Computed values

- wurtzite lithium fluoride: r2SCAN+rVV10 lowest optical vibration at Γ 152 cm⁻¹, highest vibration at Γ, with the longitudinal shift 699 cm⁻¹